Calculated properties

Sr<sub>8</sub>AsN<sub>4</sub> (C2/m, #12) by r²SCAN+rVV10 → E<sub>hull</sub> 52 meV per atom, cohesive energy of the solid 3.74 eV per atom, density of states at the Fermi level 0.13 per eV per atom, band value of the electronic specific heat coefficient 4.0 mJ/(mol K²), density ρ 3.73 g cm⁻³
Co<sub>3</sub>Si (Cmcm, #63) by DFT (r2SCAN) → E<sub>hull</sub> 11 meV per atom, cohesive energy of the solid 4.94 eV per atom, density of states at the Fermi level 0.47 per eV per atom, band value of the electronic specific heat coefficient 4.44 mJ/(mol K²), density ρ 8.11 g cm⁻³
Pd2B (Pbcn) by r²SCAN, harmonic, at constant volume → r2SCAN harmonic phonon heat capacity at 298 K 63.3 J/(mol K)
spinel ZnGa<sub>2</sub>O<sub>4</sub> (Fd-3m, #227) by DFT (r2SCAN) → heat capacity C<sub>v</sub> at 50 K 13.3 J/(mol K), heat capacity C<sub>v</sub> at 100 K 46.2 J/(mol K), heat capacity C<sub>v</sub> at 200 K 101.5 J/(mol K), heat capacity C<sub>v</sub> at 298 K 131.6 J/(mol K), heat capacity C<sub>v</sub> at 600 K 161.7 J/(mol K), heat capacity C<sub>v</sub> at 1000 K 169.4 J/(mol K)
TiNb<sub>2</sub>AlC<sub>3</sub> (R3m, #160) by PBEsol+DMFT → γ 16.016 mJ/(mol K²)
Mg2HfZn3 (P4/mmm) by DFT (r2SCAN) → E<sub>hull</sub> 50 meV per atom, cohesive energy of the solid 2.51 eV per atom, density of states at the Fermi level 0.35 per eV per atom, band value of the electronic specific heat coefficient 4.92 mJ/(mol K²), density ρ 6.78 g cm⁻³, formation energy per atom including spin-orbit coupling -0.141 eV per atom
Li2PdIn (F-43m) by PET-OMAD-S (machine-learned potential) → lowest optical-branch frequency at the BZ center (negative for an imaginary mode) 142.7 cm⁻¹, mean linear expansion coefficient α at 300 K 18.88 ppm/°C, macroscopic Grüneisen parameter at 300 K 1.553, C<sub>P</sub>(T = 300 K) 92.28 J/(mol K), 298.15 K entropy 125.48 J/(mol K)
Ag5Au5Zn2 (C2/m) by DFT (r2SCAN) → E<sub>hull</sub> 22 meV per atom, cohesive energy of the solid 2.97 eV per atom, density of states at the Fermi level 0.26 per eV per atom, band value of the electronic specific heat coefficient 7.3 mJ/(mol K²), density ρ 13.59 g cm⁻³, formation energy per atom including spin-orbit coupling -0.106 eV per atom
Sr<sub>2</sub>Zn<sub>4</sub>Ga<sub>3</sub>Ge (P-4m2, #115) by DFT (r2SCAN) → E<sub>hull</sub> 50 meV per atom, cohesive energy of the solid 2.58 eV per atom, density of states at the Fermi level 0.36 per eV per atom, band value of the electronic specific heat coefficient 8.4 mJ/(mol K²), density ρ 5.90 g cm⁻³
La<sub>2</sub>Zn<sub>4</sub>Ga<sub>3</sub>Al (P-4m2, #115) by DFT (r2SCAN) → E<sub>hull</sub> 9 meV per atom, cohesive energy of the solid 3.15 eV per atom, density of states at the Fermi level 0.29 per eV per atom, band value of the electronic specific heat coefficient 6.8 mJ/(mol K²), density ρ 6.60 g cm⁻³
BaSrBi (F-43m, #216) by r²SCAN+rVV10 → E<sub>hull</sub> 118 meV per atom, cohesive energy of the solid 3.14 eV per atom, density of states at the Fermi level 0.55 per eV per atom, band value of the electronic specific heat coefficient 3.87 mJ/(mol K²), density ρ 5.35 g cm⁻³, formation energy per atom including spin-orbit coupling -0.885 eV per atom
W<sub>2</sub>Al<sub>5</sub> (P4/mbm, #127) by DFT (r2SCAN) → E<sub>hull</sub> 105 meV per atom, cohesive energy of the solid 4.93 eV per atom, density of states at the Fermi level 0.41 per eV per atom, band value of the electronic specific heat coefficient 6.79 mJ/(mol K²), density ρ 7.36 g cm⁻³, formation energy per atom including spin-orbit coupling -0.081 eV per atom
CaCu3S3 (R-3) by DFT (r2SCAN) → E<sub>hull</sub> 33 meV per atom, cohesive energy of the solid 4.09 eV per atom, density of states at the Fermi level 0.60 per eV per atom, band value of the electronic specific heat coefficient 9.80 mJ/(mol K²), density ρ 4.34 g cm⁻³
Hf<sub>3</sub>VPt<sub>4</sub> (I4mm, #107) by PBEsol+DMFT → γ 25.512 mJ/(mol K²)
Rb<sub>2</sub>PaNpTe<sub>4</sub> (P2/m, #10) by r²SCAN+rVV10 → E<sub>hull</sub> 10 meV per atom, cohesive energy of the solid 4.21 eV per atom, density of states at the Fermi level 0.27 per eV per atom, band value of the electronic specific heat coefficient 5.12 mJ/(mol K²), density ρ 6.28 g cm⁻³, formation energy per atom including spin-orbit coupling -1.247 eV per atom
Ca<sub>2</sub>Au<sub>3</sub>In (Imm2, #44) by DFT (r2SCAN) → E<sub>hull</sub> 85 meV per atom, cohesive energy of the solid 3.49 eV per atom, density of states at the Fermi level 0.53 per eV per atom, band value of the electronic specific heat coefficient 7.44 mJ/(mol K²), density ρ 8.70 g cm⁻³, formation energy per atom including spin-orbit coupling -0.687 eV per atom